First-principles data

amorphous O60Y40, substitutional hafnium on the yttrium site / HSE06 (remark: this method failed its lab check; a learned potential made the glass; the carrier often lies away from the defect) / standard deviation of the (+1/0) trap level above E_V among sites 0.14 eV / standard deviation of the (0/-1) trap level above E_V among sites 0.22 eV / standard deviation of the (+1/-1) trap level above E_V among sites 0.15 eV
amorphous O71.43Ta28.57, substitutional selenium on the tantalum site / HSE06 (remark: this method failed its lab check; a learned potential made the glass) / standard deviation of the (+1/0) trap level above E_V among sites 0.47 eV / standard deviation of the (0/-1) trap level above E_V among sites 0.27 eV / standard deviation of the (+1/-1) trap level above E_V among sites 0.29 eV
amorphous O66.67Ge33.33, substitutional manganese on the germanium site / HSE06 (remark: this method failed its lab check; a learned potential made the glass) / standard deviation of the (+1/0) trap level above E_V among sites 0.43 eV / standard deviation of the (0/-1) trap level above E_V among sites 0.23 eV / standard deviation of the (-1/-2) trap level above E_V among sites 0.41 eV
amorphous O60Sc40, substitutional ytterbium on the scandium site / HSE06 (remark: this method failed its lab check; a learned potential made the glass) / standard deviation of the (0/-1) trap level above E_V among sites 0.19 eV
amorphous Si40N40O20, substitutional titanium on the silicon site / HSE06 (remark: this method failed its lab check in oxides; a learned potential made the glass; the carrier often lies away from the defect) / standard deviation of the (+1/0) trap level above E_V among sites 0.24 eV
amorphous O66.67Si33.33, substitutional nickel on the silicon site / HSE06 (remark: this method failed its lab check; a learned potential made the glass; HSE06 spreads holes too much in silica) / standard deviation of the (0/-1) trap level above E_V among sites 0.13 eV / standard deviation of the (-1/-2) trap level above E_V among sites 0.08 eV